Formula	Symmetry	Theory	Reflectance (450 nm) [%]	Reflectance (550 nm) [%]	Reflectance (633 nm) [%]	Reflectance (650 nm) [%]
Ta2V3Si	P6_3/mmc, no. 194	r2SCAN	56	57	61	61
Pd6Al2P	P-62m, no. 189	r2SCAN	52	61	53	51
PdPt2Cu	P4/mmm, no. 123	r2SCAN	65	70	73	74
Ca2PtSi3	Fmmm, no. 69	r2SCAN	39	40	37	36
NbFe3B2	Cmmm, no. 65	r2SCAN	49	55	55	55
Sr2ZnIn2	C2/m, no. 12	r2SCAN	51	53	58	59
Zr4Ir3Pd	Pm, no. 6	r2SCAN	51	49	50	50
ScNi2P2	P4/nmm, no. 129	r2SCAN	53	57	54	53
Pt2PdSn	P4/mmm	r2SCAN	61	63	66	65
Y2ScAlO	P4/mmm	r2SCAN	51	60	59	58
Mg2In8Sn	P4/mmm, no. 123	r2SCAN	87	88	87	86
NiCu2Al3	P4/mmm, no. 123	r2SCAN	64	64	65	65
Sc2PTe	R-3m, no. 166	r2SCAN	32	33	35	36
NdMg12	I4/mmm, no. 139	r2SCAN	81	78	79	78
V5Cr	Cmmm	r2SCAN	52	56	55	55
Mg5PdZn2	I4/mcm, no. 140	r2SCAN	79	84	86	86
Zr8Bi2S	C2/m	r2SCAN	48	51	51	52
TlRhPaS3	Cmcm, no. 63	r2SCAN	32	31	33	34
BaPdPtZn	R3m	r2SCAN	42	41	47	49
CrMnZn	Imm2	r2SCAN	52	46	47	47
Cu2MnCr3O8	R-3m, no. 166	r2SCAN+U	18	17	20	21
Y6Ru5Zn	Cmmm, no. 65	r2SCAN	38	47	55	56
Cu3AgAu4	Pmma, no. 51	r2SCAN	54	66	71	72
Y10Sn3As3	P-62m, no. 189	r2SCAN	42	43	45	45